DFT results

| formula | space group | theory | remark | result |
|---|---|---|---|---|
| KMgUBr6 | P-31c | r²SCAN+U shifted to the HSE06 gap | - | long-wavelength refractive index 1.76; high-frequency dielectric constant 3.11; n(589 nm) 1.81; long-wavelength Δn 0.034; optical birefringence at 589 nm 0.043; reciprocal dispersive power 18 |
| Mn13Fe3 | Amm2 | DFT (PBEsol) | doubtful | lattice parameter a 7.006 Å; unit-cell parameter b 6.873 Å; unit-cell parameter c 7.007 Å; calculated density 8.680 g/cc; avg. NN distance rNN 2.436 Å |